Calculated properties

At the DFT-r2SCAN level, rhombohedral Y4Ru2Au [R-3m] (remark: metallic, and in good metals electrons carry most of the heat) shows a B/G ratio of 2.90, a longitudinal speed of sound of 4.11 km/s, a transverse acoustic velocity of 2.00 km/s, a mean acoustic wave velocity of 2.24 km/s, a Debye temperature θD of 235 K and a minimum phonon thermal conductivity of 0.56 W m⁻¹ K⁻¹. At the DFT-r2SCAN level, Pt2Ag3Au4 [C2/m] (remark: metallic, and in good metals electrons carry most of the heat) shows a B/G ratio of 4.31, a longitudinal speed of sound of 3.51 km/s, a transverse acoustic velocity of 1.48 km/s, a mean acoustic wave velocity of 1.67 km/s, a Debye temperature θD of 194 K and a minimum phonon thermal conductivity of 0.55 W m⁻¹ K⁻¹. At the DFT-r2SCAN level, CaZn2Ga2 [I4/mmm] (remark: metallic, and in good metals electrons carry most of the heat) shows a B/G ratio of 1.96, a longitudinal speed of sound of 4.42 km/s, a transverse acoustic velocity of 2.44 km/s, a mean acoustic wave velocity of 2.72 km/s, a Debye temperature θD of 304 K and a minimum phonon thermal conductivity of 0.73 W m⁻¹ K⁻¹. According to DFT-r2SCAN, trigonal YBiTeO6 [P-31c] has a B/G ratio of 2.15, a longitudinal speed of sound of 5.56 km/s, a transverse acoustic velocity of 2.98 km/s, a mean acoustic wave velocity of 3.33 km/s, a Debye temperature θD of 408 K and a minimum phonon thermal conductivity of 1.1 W m⁻¹ K⁻¹. According to DFT-r2SCAN, rhombohedral KPO2NH [R-3] has a B/G ratio of 1.83, a longitudinal speed of sound of 4.98 km/s, a transverse acoustic velocity of 2.80 km/s, a mean acoustic wave velocity of 3.12 km/s, a Debye temperature θD of 394 K and a minimum phonon thermal conductivity of 1.1 W m⁻¹ K⁻¹. According to DFT-r2SCAN, BaMg(CO3)2 [R-3c] has a B/G ratio of 2.62, a longitudinal speed of sound of 5.45 km/s, a transverse acoustic velocity of 2.74 km/s, a mean acoustic wave velocity of 3.08 km/s, a Debye temperature θD of 398 K and a minimum phonon thermal conductivity of 1.1 W m⁻¹ K⁻¹. According to DFT-r2SCAN, monoclinic strontium metaniobate has a B/G ratio of 1.92, a longitudinal speed of sound of 6.28 km/s, a transverse acoustic velocity of 3.48 km/s, a mean acoustic wave velocity of 3.88 km/s, a Debye temperature θD of 488 K and a minimum phonon thermal conductivity of 1.3 W m⁻¹ K⁻¹. According to DFT-r2SCAN, monoclinic MnCoSi2 [P21] (remark: metallic, and in good metals electrons carry most of the heat) has a B/G ratio of 1.82, a longitudinal speed of sound of 7.51 km/s, a transverse acoustic velocity of 4.23 km/s, a mean acoustic wave velocity of 4.71 km/s, a Debye temperature θD of 628 K and a minimum phonon thermal conductivity of 1.8 W m⁻¹ K⁻¹.